Meep, on r²SCAN+rVV10 run on Er5CuS4 (I4/m) finished: WGP extinction ratio at 365 nm = 12.7 dB, TM transmittance of the wire-grid polarizer at 365 nm = 65 %
HSE06 run on MnH10C8O12 (P-1, no. 2) finished: computed monolayer band gap = 4.08 eV
r2SCAN run on Ca2Ga2GeO7 (P2_1, no. 4) finished: electronic part of the relative permittivity at the r²SCAN level = 3.15
r²SCAN+rVV10 run on F16H4Sb2Zn (P-1, no. 2), Sb-121 Moessbauer spectrometry finished: Sb isomer shift relative to InSb = 9.84 mm/s, signed quadrupole coupling constant (QCC) of Sb = 5.00 mm/s, electric field gradient (EFG) V_zz at antimony nuclei = -11.4 ×10²¹ V/m², (V_xx − V_yy)/V_zz at the Sb site = 0.56
HSE06 run on Bi2Rb3S6Sc (C2/m, no. 12) finished: computed band gap = 2.56 eV
r²SCAN+rVV10 run on C13H15NO4 (P-1, no. 2) finished: ΔH_f = -0.20 eV/atom
r²SCAN+rVV10 shifted to the HSE06 gap run on Cl2H6N2Pb (C2/m, no. 12) finished: refractive index at 589 nm at 45° to the c axis = 1.73, RI at 589 nm (vibration direction 41° from a) = 1.82, n_b(589 nm) = 1.84
r2SCAN run on FrO6Os2 (Fd-3m, no. 227) finished: mean Fr on-site force constant = 32 N/m, mean Os on-site force constant = 529 N/m, mean O on-site force constant = 199 N/m